First-principles data

Within DFT (PBEsol), Cu₂CdSiSe₂Te₂ (space group Fmm2) is found to have a unit-cell volume of 787.8 Å³, a number of atoms in the cell of 32 and a volume per atom of 24.62 Å³. BaRu₂Ge₂ (space group Fddd) was studied in DFT (PBE), where its unit-cell volume equals 878.0 Å³ and its number of atoms in the cell equals 40. Within SevenNet-l3i5 (machine-learned potential), Y3Au3Ag3InGa2 (space group Imm2) is found to have a unit-cell volume (Z = 2) of 492.9 Å³. α-elemental tin (space group Fd-3m) was studied in PET-MAD-S 1.6 (machine-learned potential), where its unit-cell volume equals 285.0 Å³, its number of atoms in the cell equals 8 and its volume per atom equals 35.63 Å³. Within SevenNet-0 (machine-learned potential), NiAs₂O₆ (space group P-31m) is found to have a unit-cell volume (9 atoms) of 92.19 Å³ and a volume per atom of 10.24 Å³. BiSc15W16N48 (space group R3) was studied in r2SCANh, where its unit-cell volume (hexagonal axes, 240 atoms) equals 2782 Å³. Within r2SCAN meta-GGA, PaON (space group P4/nmm) is found to have a unit-cell volume of 79.14 Å³ and a number of atoms in the cell of 6. cubic trisodium bismuthide was studied in DFT (PBEsol), where its unit-cell volume (16 atoms) equals 439.0 Å³.